DFT results

1. CuLiO₂ (P2₁/c): r²SCAN+U, harmonic r2SCAN+U vibrational entropy S_vib at 298 K 68.0 J/(mol K), lowest phonon frequency at cell-doubling wave vectors (r2SCAN+U, negative if imaginary) 84 cm^-1, ratio of upper to lower edge of the lowest phonon band gap (r2SCAN+U, 1 if no gap) 1.1, highest zone-centre mode frequency from r²SCAN+U, neglecting LO–TO splitting 641 cm^-1, frequency of the most unstable phonon mode from r²SCAN+U (negative, or 0 if all modes are stable) 0 cm^-1, r2SCAN+U frequency of the lowest zone-center optical mode (imaginary reported as negative) 128 cm^-1